| compound | symmetry | method | remark | result |
|---|---|---|---|---|
| NbReSi | P-62m, #189 | r²SCAN | - | volume of the unit cell 133.7 Å³; number of formula units Z 3 |
| V2O3 | P-1 | r²SCAN+U | - | unit cell volume 103.9 Å³; number of formula units Z 2 |
| BiLaO6Ti2 | R32, #155 | r²SCAN | - | cell volume V (hexagonal axes) 366.8 Å³; number of atoms in the cell 30 |
| Cs2TeI6 | Fm-3m | PBE0 | - | cell volume 1715 Å³; number of formula units Z 4; volume per atom 47.64 Å³ |
| LiPo2Sb | C2/c, #15 | r²SCAN+rVV10 | - | volume of the unit cell (Z = 4) 492.6 Å³ |
| CaRhSr2 | Pnma, #62 | r²SCAN+rVV10 | - | volume of the unit cell 541.3 Å³; number of atoms in the cell 16; volume per atom 33.83 Å³ |
| FeS4V2 | C2/m, #12 | BLYP | doubtful | unit-cell volume (Z = 2) 234.1 Å³ |
| Cd2MgTe3 | I-4m2 | PBE | - | cell volume V (12 atoms) 424.3 Å³ |
| GaIr2U2 | P4/mbm, #127 | PBEsol | - | unit cell volume 191.1 Å³; number of formula units Z 2 |
| Al2SbP | R-3m | LDA | - | cell volume V (hexagonal axes) 227.1 Å³; number of formula units Z 3; volume per atom 18.93 Å³ |
| As2BiSc3 | P-3m1, #164 | r²SCAN | - | unit cell volume (Z = 1) 135.1 Å³ |
| BeCd2Te6Zn3 | P3m1, #156 | r²SCAN | - | unit cell volume 356.6 Å³; number of atoms in the cell 12 |
| CoNa2O4Sr | I-4, #82 | PBEsol | - | unit cell volume (Z = 2) 209.4 Å³; volume per atom 13.09 Å³ |
| Hf2InNb2 | I4/mmm, #139 | optB86b-vdW | - | unit cell volume 200.7 Å³; number of formula units Z 2; volume per atom 20.07 Å³ |
| HgLi2Se2 | I4/mmm, #139 | r²SCAN | - | volume of the unit cell 238.6 Å³; number of atoms in the cell 10 |
| RbSe2Tl | I-4m2, #119 | HSEsol | - | cell volume V 248.3 Å³; number of atoms in the cell 8 |